First-principles data

Hf₂Mn₄Ga₃C₃ (C2/c) by DFT-r2SCAN → mean Hf Bader volume 13.2 Å³, mean Mn Bader volume 10.2 Å³, mean Ga Bader volume 17.0 Å³, mean C Bader volume 10.7 Å³
Ba₂Sr₂Bi₂O (I4/mmm) by r2SCAN+rVV10 → mean Ba Bader volume 31.1 Å³, mean Sr Bader volume 19.6 Å³, mean Bi Bader volume 58.2 Å³, mean O Bader volume 18.0 Å³
Y₂Co₂AlSn₃ (Cm) by DFT-r2SCAN → mean Y Bader volume 16.1 Å³, mean Co Bader volume 18.8 Å³, mean Al Bader volume 12.8 Å³, mean Sn Bader volume 24.7 Å³
Ag₂NiPdO₄ (P2/m) by r2SCAN+U → mean Ag Bader volume 18.5 Å³, mean Ni Bader volume 8.7 Å³, mean Pd Bader volume 11.0 Å³, mean O Bader volume 10.8 Å³
V₂Rh₉Zn (P4/mmm) by DFT-r2SCAN → mean V Bader volume 9.0 Å³, mean Rh Bader volume 14.9 Å³, mean Zn Bader volume 10.6 Å³
PtCr2O8 (C2/m) by r2SCAN+rVV10 → mean Pt Bader volume 11.8 Å³, mean Cr Bader volume 7.3 Å³, mean O Bader volume 14.0 Å³
Rb₁₁O₅Br (C2/m) by r2SCAN+rVV10 → mean Rb Bader volume 28.6 Å³, mean O Bader volume 21.7 Å³, mean Br Bader volume 43.7 Å³
Ti₆TaIn₃ (P2₁/m) by DFT-r2SCAN → mean Ti Bader volume 13.8 Å³, mean Ta Bader volume 25.0 Å³, mean In Bader volume 25.8 Å³
Ca2Rh3As2 (C2/m) by DFT-r2SCAN → mean Ca Bader volume 13.4 Å³, mean Rh Bader volume 21.0 Å³, mean As Bader volume 20.1 Å³
C7H16ClN3SSn (P-1) by r2SCAN+rVV10 → mean N Bader volume 13.8 Å³, mean H Bader volume 6.3 Å³, mean Sn Bader volume 15.7 Å³, mean C Bader volume 10.0 Å³, mean S Bader volume 29.0 Å³, mean Cl Bader volume 34.5 Å³
Ni₆GaSi (P4/mmm) by DFT-r2SCAN → mean Ni Bader volume 10.7 Å³, mean Ga Bader volume 10.9 Å³, mean Si Bader volume 10.7 Å³
SrYNi₂P₂ (P6₃/mmc) by DFT-r2SCAN → mean Sr Bader volume 18.2 Å³, mean Y Bader volume 14.4 Å³, mean Ni Bader volume 16.0 Å³, mean P Bader volume 22.5 Å³
SrLaBi (I4/mmm) by r2SCAN+rVV10 → mean Sr Bader volume 22.8 Å³, mean La Bader volume 31.6 Å³, mean Bi Bader volume 53.8 Å³
C₉H₇FO₄ (P1̄) by r2SCAN+rVV10 → mean C Bader volume 8.8 Å³, mean H Bader volume 5.2 Å³, mean O Bader volume 16.4 Å³, mean F Bader volume 14.3 Å³
Sr₃MgP (Pm3̄m) by r2SCAN+rVV10 → mean Sr Bader volume 26.2 Å³, mean Mg Bader volume 82.3 Å³, mean P Bader volume 44.5 Å³
Cs₈O₃Br₂ (C2/m) by r2SCAN+rVV10 → mean Cs Bader volume 39.9 Å³, mean O Bader volume 19.7 Å³, mean Br Bader volume 48.2 Å³
Y3CBi (Pm-3m) by DFT-r2SCAN → mean Y Bader volume 17.5 Å³, mean C Bader volume 19.8 Å³, mean Bi Bader volume 46.5 Å³
La₃ZnGa₂ (P3̄m1) by DFT-r2SCAN → mean La Bader volume 25.1 Å³, mean Zn Bader volume 25.9 Å³, mean Ga Bader volume 29.8 Å³
Eu₃Ga₂As₄ (C2/c) by r2SCAN+rVV10 → mean Eu Bader volume 21.4 Å³, mean Ga Bader volume 16.4 Å³, mean As Bader volume 32.5 Å³
LaIr₂Ga₅ (Immm) by DFT-r2SCAN → mean La Bader volume 22.6 Å³, mean Ir Bader volume 23.5 Å³, mean Ga Bader volume 15.7 Å³
Ti₃TaIn₂ (P3̄m1) by DFT-r2SCAN → mean Ti Bader volume 12.5 Å³, mean Ta Bader volume 24.1 Å³, mean In Bader volume 24.1 Å³
La4SbTe2S (P2/m) by r2SCAN+rVV10 → mean La Bader volume 24.3 Å³, mean Sb Bader volume 41.9 Å³, mean Te Bader volume 42.7 Å³, mean S Bader volume 30.5 Å³
BaScP (P4/nmm) by r2SCAN+rVV10 → mean Ba Bader volume 43.0 Å³, mean Sc Bader volume 13.1 Å³, mean P Bader volume 37.6 Å³
Y₄Co₄Ga (C2/m) by DFT-r2SCAN → mean Y Bader volume 17.2 Å³, mean Co Bader volume 21.7 Å³, mean Ga Bader volume 21.1 Å³